First-principles data

At the the RPA on formation and cohesion (on PBEsol's orbitals) level, L12 ZrAl3 (space group Pm-3m) shows a RPA cohesive energy of 4.39 eV per atom.
According to the RPA on formation and cohesion (on PBEsol's orbitals), γ-diindium trisulfide has a RPA cohesive energy of 3.22 eV per atom. When In2S3 (I41/amd) is measured, the cohesive energy is 3.45 eV per atom (heats of formation).
At the the RPA on formation and cohesion (on PBEsol's orbitals) level, triclinic SnS4 (tin sulfide) (space group P1) shows a RPA cohesive energy of 3.04 eV per atom.
At the the RPA on formation and cohesion (on PBEsol's orbitals) level, orthorhombic intermetallic ZrRh (space group Pnma) shows a RPA cohesive energy of 6.52 eV per atom.
According to the RPA on formation and cohesion (on PBEsol's orbitals), scheelite-type potassium metaperiodate has a RPA cohesive energy of 2.67 eV per atom.